Simulation summary

According to Meep, on r²SCAN, the lanthanum platinum phosphide La<sub>2</sub>Pt<sub>3</sub>P (#69) has a wire-grid polarization extinction ratio (PER) at 365 nm of 27.4 dB and a wire grid polariser transmission at 365 nm of 65 %.